First-principles data

We ran PET-OMat, harmonic, on a structure that the potential relaxed and DFT didn't on B2 thallium bromide (remark: too near zero to be told from an imaginary frequency) and found that its ωTO(Γ) is 14.8 1/cm. Experimentally, it has a zone-centre TO phonon of 43 cm⁻¹ (infrared reflectivity oscillator fit).